[GGA-PBEsol] rhombohedral C₃Si₅ [R3m, #160]: volume of the unit cell (hexagonal axes, 24 atoms) = 291.5 Å³
[PET-OMat-S (machine-learned potential)] tetragonal CaYNi₂ [P4/mmm, #123]: unit cell volume = 79.54 Å³, number of atoms in the cell = 4
[rev-vdW-DF2] orthorhombic LiHTe [Pmc2₁, #26]: volume of the conventional unit cell (Z = 4) = 274.0 Å³
[r²SCAN+D3(BJ)] tetragonal MgLa₂N₂ [I4/mmm, #139]: cell volume = 191.6 Å³, number of formula units Z = 2
[r2SCAN meta-GGA] tetragonal Y₃ZnHgIn [I4/mmm, #139]: unit cell volume (Z = 4) = 599.3 Å³, volume per atom = 24.97 Å³
[r²SCAN+rVV10] hexagonal YMg₃AsP₂ [P6₃/mmc, #194]: volume of the unit cell (14 atoms) = 329.8 Å³, volume per atom = 23.56 Å³
[DFT-LDA] Pb2ZrSnO6 [P4mm]: unit cell volume = 137.3 Å³, number of atoms in the cell = 10
[DFT-LDA] tetragonal Hg₄S₂SeTe [I4̄, #82]: cell volume V = 442.7 Å³, number of atoms in the cell = 16, volume per atom = 27.67 Å³
[r2SCAN meta-GGA] cubic MoMnIrSi [F4̄3m, #216] (remark: doubtful): unit cell volume = 215.3 Å³, number of formula units Z = 4
[r2SCAN meta-GGA] rhombohedral MgSnO₃ [R3c, #161]: conventional cell volume (hexagonal axes, 30 atoms) = 333.6 Å³
[GGA-PBEsol] trigonal SrMgCd₂Zn₂ [P3̄m1, #164]: conventional cell volume (6 atoms) = 135.6 Å³
[MACE-MPA-0 (machine-learned potential)] orthorhombic Pb₂SnS₄ [Ama2, #40]: unit cell volume = 774.8 Å³, number of atoms in the cell = 28, volume per atom = 27.67 Å³
[GGA-PBE] orthorhombic BaCaGd₂O₅ [Cmcm, #63]: unit cell volume = 584.6 Å³, number of atoms in the cell = 36
[PET-OMAD-S (machine-learned potential)] monoclinic GeSiO₄ [P2, #3]: cell volume V = 237.4 Å³, number of formula units Z = 3, volume per atom = 13.19 Å³
[HSE06+D3(BJ)] 1T-TaSe₂: unit cell volume (Z = 1) = 60.55 Å³
[PET-OMat-S (machine-learned potential)] orthorhombic In₂GaAsSb₂ [Imm2, #44]: cell volume V = 383.0 Å³, number of formula units Z = 2
[r²SCAN+rVV10] orthorhombic SrAl₂Si [Cmcm, #63]: volume of the conventional unit cell = 355.8 Å³, number of atoms in the cell = 16, volume per atom = 22.24 Å³
[r²SCAN+rVV10] orthorhombic Tb₃GaTe₂ [Immm, #71]: unit cell volume (12 atoms) = 336.0 Å³
[r2SCAN meta-GGA] triclinic Na₂Cr₃Hf₄Si₃O₂₄ [P1, #1]: unit-cell volume = 1117 Å³, number of atoms in the cell = 72, volume per atom = 15.51 Å³
[HSE06 hybrid DFT] monoclinic Gd₆GeTe₃Se₂ [C2/m, #12] (remark: not the ground state): unit cell volume = 664.1 Å³, number of formula units Z = 2, volume per atom = 27.67 Å³
[optB86b-vdW] hexagonal CoCu [P6̄m2, #187]: volume of the conventional unit cell = 22.33 Å³, number of atoms in the cell = 2, volume per atom = 11.17 Å³
[r2SCAN meta-GGA] rhombohedral AgMgF₃ [R3̄c, #167]: unit-cell volume (hexagonal axes, Z = 6) = 357.3 Å³
[HSE06 hybrid DFT] hexagonal Sc₃Sn [P6₃/mmc, #194]: unit cell volume (8 atoms) = 182.8 Å³, volume per atom = 22.85 Å³
[DFT-LDA] trigonal W₂MnSe₄Te₂ [P3m1, #156] (remark: not the ground state; doubtful): cell volume V (9 atoms) = 192.3 Å³, volume per atom = 21.36 Å³